- CsYLuF7 in Amm2: PBEsol unit-cell volume (20 atoms) 341.9 Å³